First-principles data

Q: What does r2SCAN+rVV10 give for Bi4CdTe7 (space group P-3m1)?
A: The static dielectric constant ε_0 is 64.8.

Q: What does HSE06 give for sodium thallium antimonide (Na2TlSb) (space group Fm-3m, cubic)?
A: The static dielectric constant ε_0 is 238.6.

Q: What does PBEsol give for Ca4SO3 (space group Pm-3m, cubic)?
A: The static dielectric constant ε_0 is 104.0.

Q: What does PBE give for ZnSiN2 (space group R3m, rhombohedral) (remark: doubtful)?
A: The static dielectric constant ε_0 is 11.4.

Task: estimate the PBEsol result for Mg2SnSiO6 (space group Cm, monoclinic).
Answer: static dielectric constant ε_0 10.0

Task: estimate the r2SCAN result for NaVMoO6 (space group Cm).
Answer: static dielectric constant ε_0 12.5

Q: What does PBE give for H4AsF (space group P63mc)?
A: The static dielectric constant ε_0 is 2.3.

Task: estimate the r2SCAN result for matlockite (PbClF) (space group P4/nmm).
Answer: static dielectric constant ε_0 44.9

Task: estimate the PBE result for rh-In2O3 (remark: doubtful).
Answer: static dielectric constant ε_0 13.8

Q: What does PBEsol give for yttrium tantalum niobium oxide (Y2TaNbO8) (space group P2, monoclinic)?
A: The static dielectric constant ε_0 is 16.7.

Task: estimate the PBEsol result for gahnite (ZnAl2O4).
Answer: static dielectric constant ε_0 8.8
Experimentally, it has a static permittivity of 8.5 (ceramic, at 12.3 GHz).

Task: estimate the PBEsol result for Ga4Al2P5As (space group Cm, monoclinic).
Answer: static dielectric constant ε_0 12.1

Task: estimate the r2SCAN result for Na3BN2 (space group I4/mmm, tetragonal).
Answer: static dielectric constant ε_0 13.8

Q: What does r2SCAN give for ScAlO3 (space group R3m)?
A: The static dielectric constant ε_0 is 13.9.

Task: estimate the r2SCAN result for Mg2SiO4 (space group P-3m1, trigonal).
Answer: static dielectric constant ε_0 7.5
Experiment gives Mg2SiO4 (forsterite, Pnma) a static permittivity of 6.2 (at 1 MHz).

Task: estimate the r2SCAN+rVV10 result for BeBrCl (space group C2/m, monoclinic).
Answer: static dielectric constant ε_0 3.8